## GaMnNb6 (Pm-3)
r2SCAN results
unit-cell volume: 137.3 Å³
number of formula units Z: 1

## CsC2N3 (caesium dicyanamide) (C2)
r2SCAN+rVV10 results
cell volume (Z = 6): 561.6 Å³
volume per atom: 15.60 Å³

## TiSe2 (titanium(IV) selenide) (R-3m)
rev-vdW-DF2 results
unit cell volume (hexagonal axes, 9 atoms): 212.7 Å³

## BeFeIr3Mg (P3m1)
r2SCAN results
conventional cell volume: 77.70 Å³
number of atoms in the cell: 6

## Pt7In (Fm-3m)
r2SCAN results
cell volume: 503.0 Å³
number of formula units Z: 4

## ordered CdS0.2Se0.6Te0.2 (Imm2)
PBEsol results
unit-cell volume (20 atoms): 570.6 Å³

## Cu5NiPd4 (P4/mmm)
r2SCAN results
unit cell volume (Z = 1): 128.0 Å³
volume per atom: 12.80 Å³

## InGeI2Br (Cm)
r2SCAN+rVV10+SOC results
volume of the conventional unit cell (Z = 4): 696.4 Å³

## HfN3W2 (I4/mmm)
PBE results
volume of the unit cell (Z = 2): 132.0 Å³
volume per atom: 11.00 Å³

## La2Pt8NiPd (P6/mmm)
PET-OMAD-S (machine-learned potential) results
conventional cell volume (24 atoms): 430.6 Å³

## SnTe2 (tin ditelluride) (P21/c)
r2SCAN+D3(BJ) results
cell volume: 445.3 Å³
number of formula units Z: 4
volume per atom: 37.11 Å³

## Pd2MnSn (Fm-3m)
LAK results
unit cell volume (16 atoms): 278.7 Å³

## CdHgZn2Te4 (Cm)
r2SCAN results
conventional cell volume: 508.3 Å³
number of formula units Z: 2

## Ag2Cu7 (R-3)
PBEsol results
volume of the conventional unit cell (hexagonal axes, 27 atoms): 341.1 Å³

## O5Sr4Zn (I4/mmm)
r2SCAN results
conventional cell volume (20 atoms): 318.6 Å³

## AgAlAs2K2 (Cmce)
HSE06 results
unit cell volume (Z = 8): 1222 Å³

## O4VYb2 (P42/ncm)
HSE06 results
unit cell volume (Z = 4): 345.0 Å³

## HfNiSi4Ti2 (Pm)
HISS+SOC results
unit-cell volume: 120.3 Å³
number of atoms in the cell: 8
volume per atom: 15.04 Å³

## SrAsF (Cmcm)
HSE06 results
unit cell volume (12 atoms): 250.4 Å³
volume per atom: 20.87 Å³

## ZrSiS (P4/nmm)
PBE+D3(BJ) results
volume of the unit cell (6 atoms): 99.38 Å³

## Bi3MgRh4Sr2 (P-4m2)
r2SCAN results
volume of the conventional unit cell (10 atoms): 229.6 Å³

## ScNiRuSi2 (I-4m2)
r2SCAN results
cell volume V: 146.1 Å³
number of formula units Z: 2

## La5PSb4 (C2/m)
r2SCAN+rVV10 results
volume of the conventional unit cell: 665.8 Å³
number of formula units Z: 2

## In2Ga2N3Sb (R3m)
r2SCAN results
cell volume (hexagonal axes): 414.1 Å³
number of formula units Z: 3
volume per atom: 17.25 Å³